DFT results

ordered Mg0.2Cd0.8Te in I-4m2, N_Te defect, 4f (0, 0.5, 0.05), growth limit minimizing the defect's ΔHf by r2SCAN+rVV10 with HSE06 band edges → E_f(q = +1, EF = E_VBM) 3.36 eV, E_f(q = 0, EF = E_VBM) 2.99 eV, E_f(q = -1, EF = E_VBM) 3.06 eV
zinc-blende CdTe in F-43m, In on Cd's site next to In on Cd's site by hybrid DFT (HSE06) → metastable (1+/2+) double donor level above the valence band 1.48 eV, metastable (1+/2+) double donor level below the conduction band 0.03 eV, metastable (0/1+) donor level above the valence band 1.47 eV, metastable (0/1+) donor level below the conduction band 0.04 eV
Rb2Cd(SeO3)2 in R-3m, F_O defect by r2SCAN with HSE06 band edges → free-to-bound emission linewidth at room temperature (electron capture in charge state +1) 0.87 eV
Nb6PtC4 in Cmcm by DFT (r2SCAN) → formation energy from the elements -0.67 eV per atom